DFT results

[r²SCAN] MoB (Pnma): unit cell volume = 82.72 Å³, number of atoms in the cell = 8